Simulation summary

According to MACE-MPA-0 (machine-learned potential), Cu2GaZn3 (space group P-4m2) has an energy of formation of 0.02 eV per atom.
According to r2SCAN+rVV10, C14H18F4I2N2S2 (space group P-1) has a calculated least direct gap with spin-orbit coupling of 3.41 eV.
According to r2SCAN shifted to the HSE06 gap, zinc-blende BePo has a direct absorption at 589 nm of 0.00 per μm and an efficiency of an ideal solar cell 0.5 μm thick by direct absorption of 10.6 %.
At the r2SCAN+rVV10 level, C6H14Cl4N2Pd (space group P-1) shows an energy above hull of 132 meV/atom, a cohesive energy of 3.98 eV/atom and a density of 2.16 g/cm³.